DFT results

## hexagonal V₄AlC₂Sb (space group P-6m2, #187)
DFT (r2SCAN) results
intraband plasma frequency: 3.12 eV
root-mean-square Fermi velocity: 2.86 ×10⁵ m/s
ρ·λ: 15.8 ×10⁻¹⁶ Ω m²
ħω_p,min: 1.55 eV
maximum plasma energy ħω_p: 3.66 eV
resistivity–mean free path product along the best axis: 11.8 ×10⁻¹⁶ Ω m²

## Ge₃₇Te₆₃ glass
DFT (r2SCAN) results
remark: a learned potential made the glass
ε(0): 25.9